{"formula": "monoclinic ZrO2", "sg": "P2_1/c", "case": "(F_{i}–F_{i}) defect complex", "xc": "hybrid DFT (HSE06)", "metastable (-/2-) CTL above the VBM [eV]": 1.52, "metastable (-/2-) CTL below the CBM [eV]": 3.69}
{"formula": "SrSn3Se4", "sg": "Cmmm", "case": "(0 1 0) facet, outermost layer a half layer of Sn2Se2, subsurface SrSnSe2", "xc": "r²SCAN+rVV10", "surface energy σ [J/m^2]": 0.39}
{"formula": "LiAuI2", "sg": "R-3m", "xc": "r²SCAN+SOC", "valence-band spin splitting Δv [meV]": 0.00, "valence-band spin-splitting constant [eV Å]": 0.00, "spin-splitting energy ΔE (CB) [meV]": 0.00, "conduction-band spin-splitting constant α [eV Å]": 0.00}
{"formula": "ScZn2Al2", "sg": "I4/mmm", "xc": "DFT (r2SCAN)", "E_f [eV/atom]": -0.32}
{"formula": "α-MoTe2", "case": "-0.75% (11-20) biaxial strain", "xc": "r²SCAN+rVV10", "a-axis length [Å]": 3.525, "c lattice constant [Å]": 14.07, "D_calc [g/cm³]": 7.662, "avg. NN distance rNN [Å]": 2.714, "shortest Mo–neighbor distance in the first coordination shell [Å]": 2.714, "maximum first-shell bond length around molybdenum [Å]": 2.720, "experimental value": "unstrained MoTe2 (P63/mmc): density 7.7 g/cm³; unstrained MoTe2 (trigonal prismatic coordination, P63/mmc): a = 3.517 Å"}
{"formula": "Ca8Rh2Cu", "sg": "Cm", "xc": "DFT (r2SCAN)", "Ca 3d partial density of states at the Fermi level per eV per Ca atom": 0.40, "Rh 4d partial density of states at the Fermi level per eV per Rh atom": 0.19, "Cu 3d partial density of states at the Fermi level per eV per Cu atom": 0.042}
{"formula": "BeCd2Zn5Se8", "sg": "R3m", "xc": "DFT (PBEsol)", "harmonic mean of the directional hole effective masses [m_0]": 0.300, "G_VRH [GPa]": 24.75, "aggregate Young's modulus Y (VRH) [GPa]": 65.48, "C11 [GPa]": 96.59, "C12 [GPa]": 42.73}
{"formula": "amorphous Nb76Ta13W11 oxide", "xc": "r²SCAN+rVV10", "remark": "a learned potential made the glass; the cells have voids", "constant-volume specific heat (harmonic approximation, 500 K) [kJ/(kg K)]": 0.500, "constant-volume specific heat (harmonic approximation, 600 K) [kJ/(kg K)]": 0.519}
{"formula": "HfSn2", "sg": "Cmcm", "xc": "DFT (r2SCAN)", "D_calc [g/cm³]": 10.13, "atomisation energy per atom [eV/atom]": 4.50, "DOS(EF) [per eV per atom]": 0.305}
{"formula": "Si2Te", "sg": "Cmcm", "case": "p-type conduction", "xc": "r²SCAN+SOC", "remark": "The undoped crystal's own electrons and holes change the coefficient by 10 μV/K or more up to 10²⁰ per cm³ at 300 K, up to 10²⁰ at 600 K and up to 10²⁰ at 900 K, and the second set's often at heavier doping and lower temperature too. Those values, of which some even have their sign reversed, hang on the overlap, and on giving electrons and holes the same relaxation time. r2SCAN can close a real gap. HSE06 gives these bands a gap of 0.05 eV", "Seebeck coefficient (1e+18 cm⁻³ doping, 600 K) [uV/K]": -9, "Seebeck coefficient (1e+19 cm⁻³ doping, 600 K) [uV/K]": -6, "Seebeck coefficient (1e+20 cm⁻³ doping, 600 K) [uV/K]": 18, "Seebeck coefficient (1e+21 cm⁻³ doping, 600 K) [uV/K]": 49}
{"formula": "U2Ti", "sg": "P6/mmm", "case": "(11-20) surface", "xc": "DFT (r2SCAN)", "surface energy σ [J/m^2]": 2.18}
{"formula": "PtCOCl2", "sg": "P4_2/m", "xc": "r²SCAN+SOC", "r2SCAN Eg w/ SOC [eV]": 1.78}
{"formula": "Mo2NCl8", "sg": "P2/c", "xc": "r²SCAN+U+rVV10", "electron effective mass along a direction 3° from [001] [m_0]": 19, "effective electron mass in the b direction [m_0]": 29}
{"formula": "Co2AuCu2In", "sg": "P3m1", "case": "at 4 GPa", "xc": "DFT (PBEsol)", "a-axis length [Å]": 4.173, "c lattice constant [Å]": 5.193, "D_calc [g/cm³]": 11.80, "avg. NN distance rNN [Å]": 2.527, "shortest Co–neighbor distance in the first coordination shell [Å]": 2.521, "maximum first-shell bond length around cobalt [Å]": 2.945}
{"formula": "cubic BAs (111)B covered by hexagonal InGaO3 (0001)", "xc": "r²SCAN+rVV10", "work of separation [J/m^2]": 2.54, "shortest interfacial contact distance [Å]": 1.34, "interface dipole Δ [eV]": -1.30}
{"formula": "Sr3Zn7Al2", "sg": "R-3m", "xc": "DFT (r2SCAN)", "ε″ (interband, 0.5 eV)": 94, "ε″ (interband, 0.75 eV)": 64, "ε″ (interband, 1 eV)": 46, "ε″ (interband, 1.25 eV)": 39, "ε″ (interband, 1.5 eV)": 31, "ε″ (interband, 2 eV)": 16}
{"formula": "RbSrGaF6", "sg": "P312", "xc": "DFT (r2SCAN)", "4p orbital population per Rb atom (occupied states)": 6.0, "barycentre of the filled part of the Rb 4p band referenced to the valence band edge Ev [eV]": -6.39, "4s orbital population per Ga atom (occupied states)": 0.4, "barycentre of the filled part of the Ga 4s band referenced to the valence band edge Ev [eV]": -4.15, "4p orbital population per Ga atom (occupied states)": 0.5, "barycentre of the filled part of the Ga 4p band referenced to the valence band edge Ev [eV]": -2.33}
{"formula": "SnB4S7", "sg": "Pmn2_1", "xc": "DFT (r2SCAN)", "closest B–S contact distance [Å]": 1.89, "closest Sn–S contact distance [Å]": 2.69}
{"formula": "c-BN", "case": "(S_{N}–H_{i}) defect complex", "xc": "hybrid DFT (HSE06)", "remark": "shallow levels aren't counted", "min. stable charge state [e]": 0}
{"formula": "AgSbTe2", "sg": "P4/mmm", "case": "121Sb Mössbauer spectrum", "xc": "r²SCAN+rVV10", "Sb Mössbauer shift δ (w.r.t. InSb) [mm/s]": -4.15, "quadrupolar coupling constant at the Sb nucleus [mm/s]": 0.43}
{"formula": "ScRuPdAl", "sg": "P4mm", "xc": "DFT (r2SCAN)", "Sc 3d partial density of states at the Fermi level per eV per Sc atom": 0.30, "Ru 4d partial density of states at the Fermi level per eV per Ru atom": 0.18, "Pd 4d partial density of states at the Fermi level per eV per Pd atom": 0.11, "Al 3p partial density of states at the Fermi level per eV per Al atom": 0.21}
{"formula": "hexagonal AlN (10-10) covered by cubic TiRu (100), lattice match 2", "xc": "r²SCAN+rVV10 with HSE06 band edges", "remark": "this method failed a lab check: a barrier's change between two metals on one substrate", "n-type Schottky barrier [eV]": 3.15, "p-type Schottky barrier [eV]": 2.49}
{"formula": "Cr6CoRh", "sg": "Pm-3", "case": "1/1 superlattice", "xc": "DFT (r2SCAN)", "remark": "doubtful", "avg. NN distance rNN [Å]": 2.212, "average distance between Co and its 12 nearest neighbours [Å]": 2.500}
{"formula": "CrTe7O16", "sg": "P1", "xc": "DFT (r2SCAN)", "modulus of rigidity (G) [GPa]": 34, "Young's modulus of elasticity [GPa]": 77}
{"formula": "Mn2HfGe4O12", "sg": "P4/nbm", "xc": "hybrid DFT (HSE06)", "computed smallest direct gap [eV]": 3.34, "computed electronic band gap Eg with SOC included [eV]": 3.34}
{"formula": "MgCuZn2O4", "sg": "Pmm2", "xc": "rVV10", "lowest q = 0 optical phonon frequency ν_opt (minus sign if imaginary) [cm⁻¹]": 86.66}
{"formula": "CaIn2P2", "sg": "P63/mmc", "case": "electrons", "xc": "r²SCAN+SOC", "remark": "The undoped crystal's own electrons and holes change the coefficient by 10 μV/K or more up to 10¹⁸ per cm³ at 900 K, and the second set's often at heavier doping and lower temperature too. Those values hang on the gap, and on giving electrons and holes the same relaxation time. r2SCAN usually makes a gap too narrow", "maximum S²σ/τ at 300 K [×10¹⁰ W/(m K² s)]": 18, "maximum S²σ/τ at 600 K [×10¹⁰ W/(m K² s)]": 49, "maximum S²σ/τ at 900 K [×10¹⁰ W/(m K² s)]": 80}
{"formula": "BePb3S4", "sg": "C2/m", "xc": "DFT (r2SCAN)", "computed band-gap energy [eV]": 1.52}
{"formula": "Sr2MnZrO6", "sg": "Fm-3m", "xc": "r²SCANh", "volume [Å3/atom]": 12.3}
{"formula": "fluorite-type PuH2", "xc": "DFT (r2SCAN)", "elastic constant C11 [GPa]": 107, "elastic constant C12 [GPa]": 51.0, "elastic constant C44 [GPa]": 60.4}
{"formula": "glassy 46Al2O3-46.7SiO2-7.3TiO2 (mol%)", "xc": "r²SCAN+rVV10", "remark": "a learned potential made the glass; this method failed its lab check; its conductivities tend to be low", "Allen–Feldman κ at 100 K [W/mK]": 0.480, "Allen–Feldman κ at 150 K [W/mK]": 0.722, "Allen–Feldman κ at 200 K [W/mK]": 0.901, "Allen–Feldman κ at 250 K [W/mK]": 1.03, "Allen–Feldman κ at 400 K [W/mK]": 1.26, "Allen–Feldman κ at 500 K [W/mK]": 1.34}
{"formula": "Sr3CrN3", "sg": "P6_3/m", "xc": "DFT (r2SCAN)", "number of electrons outside the atoms per formula unit": 0.32}